{"formula": "YAlO₃ (001) [Pnma] grown on Au₂O₃ (010) [Fdd2]", "xc": "r2SCAN+rVV10 with HSE06 band edges", "valence band discontinuity ΔE_v (positive if higher in YAlO₃) [eV]": -0.21, "conduction band discontinuity ΔE_c (positive if higher in YAlO₃) [eV]": 4.65}
{"formula": "SrAgPb2Cl8", "sg": "P2/m", "xc": "r2SCAN+rVV10", "4d-projected local density of states at the Fermi level per eV per silver atom": 0.72, "4d-projected local density of states at the Fermi level per eV per strontium atom": 0.012, "6s-projected local density of states at the Fermi level per eV per lead atom": 0.14, "6p-projected local density of states at the Fermi level per eV per lead atom": 0.028, "3p-projected local density of states at the Fermi level per eV per chlorine atom": 0.22}
{"formula": "BaAl2H2", "sg": "P-3m1", "case": "on the lattice of BaGa2H2", "xc": "GGA-PBEsol", "DOS within ~0.2 eV of E_F [states/eV per atom]": 0.082}
{"formula": "Nb₄BTe₅", "sg": "C2/m", "xc": "r²SCAN", "average atomic basin volume of niobium from Bader analysis [Å3]": 14.8, "average atomic basin volume of boron from Bader analysis [Å3]": 13.4, "average atomic basin volume of tellurium from Bader analysis [Å3]": 31.7}